First-principles data

Compound  Symmetry  Case  Theory  Result  experiment
In3AlP4  Pmm2  -  r2SCAN meta-GGA  frequency of the lowest Γ-point optical mode (negative values denote imaginary frequencies) 66.18 cm⁻¹; average lattice thermal conductivity at room temperature 29.96 W/mK; average lattice thermal conductivity of the isotopically pure crystal at room temperature 30.07 W/mK  -
tetragonal Au12CuMg3  No. 123  -  r2SCAN meta-GGA  imaginary dielectric function ε_2 (interband only) at 3 eV 9.6; imaginary dielectric function ε_2 (interband only) at 5 eV 4.4  -
olivine-type Lu2S4Zn  -  -  r2SCAN meta-GGA  B/G 2.15; speed of longitudinal sound waves 4.60 km/s; S-wave velocity V_S 2.47 km/s; average sound speed v_avg 2.76 km/s; Θ_D 290 K; glass limit of κ_lat 0.66 W/mK  -
SrGa2Se2S2  Cccm  holes  r2SCAN + spin-orbit coupling  Seebeck coefficient α for a doping density of 1e+18/cm³ at 900 K 701 μV K⁻¹; Seebeck coefficient α for a doping density of 1e+19/cm³ at 900 K 502 μV K⁻¹; Seebeck coefficient α for a doping density of 1e+20/cm³ at 900 K 306 μV K⁻¹; Seebeck coefficient α for a doping density of 1e+21/cm³ at 900 K 128 μV K⁻¹  -
P42/mnm TiO2(110) on Fd-3m Si(111)  -  -  r2SCAN+rVV10 with HSE06 band edges  barrier height for holes going from TiO2 to Si -2.83 eV; barrier height for electrons going from Si to TiO2 -0.57 eV  the interface of Si with TiO2 (amorphous): conduction band offset = 0.1 eV (TiO2's edge is the higher, film); the interface of Si with TiO2 (anatase): valence band offset = 1 eV (Si's edge is the higher, film, amorphous interfacial layer present, temperature-dependent leakage current)
Rb2C9  P6/mmm  -  r2SCAN meta-GGA  ΔE_f 0.0 eV atom⁻¹  -
MgHfSb2O8  Immm  -  DD-r2SCANH with spin-orbit coupling  calculated bandgap 4.8 eV  -
tetragonal NaBO2 (sodium metaborate)  No. 122  -  GGA-PBEsol  C33 187.6 GPa; C44 114.3 GPa; Hill-averaged Poisson ratio 0.247; polycrystalline longitudinal elastic wave velocity v_l 9.275 km/s; polycrystalline shear wave velocity 5.376 km/s; elastic Debye temperature θ_D 871.6 K  -
(11-22) trigonal AlO6ScTe surface  No. 149  -  r2SCAN meta-GGA  surface ionization energy 7.1 eV  -
(0 0 1) monoclinic Al4Gd4O11 surface  No. 6  2 O termination above Gd, Al2O and O, from the bulk band edges  r2SCAN meta-GGA  conduction band minimum below the vacuum level 2.4 eV  -
cubic F6K2NaTl  No. 225  -  HSE06 hybrid DFT  ε_∞ 2.04; refraction index 1.43; double refraction 0.000; normal-incidence reflectivity from ε_∞ 0.031; clamped-ion polarisability 10.1 Å³ per formula unit  -
orthorhombic Cl6RbRu  No. 66  -  r2SCAN+rVV10 shifted to the HSE06 gap  refractive index n_a at 589 nm 3.46; RI at 589 nm (along b) 3.38; n_c(589 nm) 3.22  -